DFT (r2SCAN) run on zirconium iridium silicide (Zr₂Ir₁₂Si₇) (P-3, #147) finished: states at the Fermi level = 0.14 per eV per atom
DFT (r2SCAN) run on scandium rhodium oxide (Sc₃RhO) (Cmcm, #63) finished: colour CIELAB (L*) = 72, colour CIELAB (a*) = 8, colour CIELAB (b*) = 9, colour CIELAB (C*) = 12